When tetragonal Ba11P10 [I4/mmm] is calculated with r2SCAN+rVV10, the energy above the ground-state hull is 62 meV atom⁻¹, the E_coh is 4.06 eV atom⁻¹, the density of states at the Fermi energy is 0.35 per eV per atom, the bare electronic specific heat coefficient γ is 17.6 mJ/(mol K²) and the ρ is 4.67 g/cm3.

We ran r2SCAN+rVV10 on rhombohedral TlCu2HgBr6 [R-3] and found that its energy above the ground-state hull is 103 meV atom⁻¹, its E_coh is 2.49 eV atom⁻¹, its density of states at the Fermi energy is 0.63 per eV per atom, its bare electronic specific heat coefficient γ is 15.0 mJ/(mol K²), its ρ is 5.67 g/cm3 and its SOC-corrected formation energy is -0.446 eV atom⁻¹.

We ran DFT-r2SCAN on Ti2NiPd6 [Fmmm] and found that its energy above the ground-state hull is 51 meV atom⁻¹, its E_coh is 4.83 eV atom⁻¹, its density of states at the Fermi energy is 0.30 per eV per atom, its bare electronic specific heat coefficient γ is 6.39 mJ/(mol K²) and its ρ is 10.07 g/cm3.

When rhombohedral Ni3Te4 [R-3m] is calculated with r2SCAN+rVV10, the energy above the ground-state hull is 43 meV atom⁻¹, the E_coh is 3.72 eV atom⁻¹, the density of states at the Fermi energy is 0.48 per eV per atom, the bare electronic specific heat coefficient γ is 7.91 mJ/(mol K²), the ρ is 7.79 g/cm3 and the SOC-corrected formation energy is -0.184 eV atom⁻¹.

When La2TiGe6 [Fm-3m] is calculated with DFT-r2SCAN, the energy above the ground-state hull is 136 meV atom⁻¹, the E_coh is 4.53 eV atom⁻¹, the density of states at the Fermi energy is 0.64 per eV per atom, the bare electronic specific heat coefficient γ is 13.59 mJ/(mol K²) and the ρ is 6.75 g/cm3.

When orthorhombic CdFeSnO4 [Imma] is calculated with r2SCAN+U, the energy above the ground-state hull is 1 meV atom⁻¹, the density of states at the Fermi energy is 0.04 per eV per atom, the bare electronic specific heat coefficient γ is 0.70 mJ/(mol K²), the ρ is 6.38 g/cm3 and the SOC-corrected formation energy is -1.652 eV atom⁻¹.

When Sc2CuAuSn2 [Pm] is calculated with DFT-r2SCAN, the energy above the ground-state hull is 11 meV atom⁻¹, the E_coh is 4.37 eV atom⁻¹, the density of states at the Fermi energy is 0.10 per eV per atom, the bare electronic specific heat coefficient γ is 1.38 mJ/(mol K²), the ρ is 7.66 g/cm3 and the SOC-corrected formation energy is -0.735 eV atom⁻¹.

When orthorhombic CaLa5Zn6 [Cmmm] is calculated with DFT-r2SCAN, the energy above the ground-state hull is 10 meV atom⁻¹, the E_coh is 2.86 eV atom⁻¹, the density of states at the Fermi energy is 0.90 per eV per atom, the bare electronic specific heat coefficient γ is 25.4 mJ/(mol K²) and the ρ is 5.96 g/cm3.

We ran DFT-r2SCAN on rhombohedral Sc3S2 [R-3c] and found that its energy above the ground-state hull is 97 meV atom⁻¹, its E_coh is 5.20 eV atom⁻¹, its density of states at the Fermi energy is 0.73 per eV per atom, its bare electronic specific heat coefficient γ is 8.65 mJ/(mol K²) and its ρ is 3.32 g/cm3.

We ran DFT-r2SCAN on tetragonal Ir4Zn5 [I4/mmm] and found that its energy above the ground-state hull is 96 meV atom⁻¹, its E_coh is 4.15 eV atom⁻¹, its density of states at the Fermi energy is 0.53 per eV per atom, its bare electronic specific heat coefficient γ is 11.25 mJ/(mol K²), its ρ is 14.7 g/cm3 and its SOC-corrected formation energy is -0.156 eV atom⁻¹.

When LaFe2Ni3 [P6/mmm] is calculated with DFT-r2SCAN, the energy above the ground-state hull is 52 meV atom⁻¹, the E_coh is 4.67 eV atom⁻¹, the density of states at the Fermi energy is 0.42 per eV per atom, the bare electronic specific heat coefficient γ is 6.00 mJ/(mol K²) and the ρ is 7.94 g/cm3.

We ran DFT-r2SCAN on tetragonal Ti8FeAg3 [P4/mmm] and found that its energy above the ground-state hull is 11 meV atom⁻¹, its E_coh is 4.29 eV atom⁻¹, its density of states at the Fermi energy is 0.52 per eV per atom, its bare electronic specific heat coefficient γ is 14.6 mJ/(mol K²) and its ρ is 6.46 g/cm3.